Task: estimate the r²SCAN result for MnAg2P2 [P-3m1].
Answer: spin polarisation of the current 53 %, lowest plasma frequency of any direction 4.60 eV, highest plasma frequency of any direction 5.05 eV, resistivity times mean free path 14.7 10⁻¹⁶ Ω m², resistivity times mean free path, along the best axis 13.9 10⁻¹⁶ Ω m² and resistivity times mean free path, along the worst axis 16.6 10⁻¹⁶ Ω m²